Calculated properties

At the r2SCAN shifted to the HSE06 gap level, BaSrMg2F8 [I-4, no. 82] shows an onset of direct absorption at 1 per μm of 8.99 eV, a computed onset above band gap of 0.09 eV, an onset of direct absorption at 10 per μm of 9.57 eV, a direct absorption at 589 nm of 0.00 per μm and an efficiency of an ideal solar cell 0.5 μm thick by direct absorption of 0.0 %.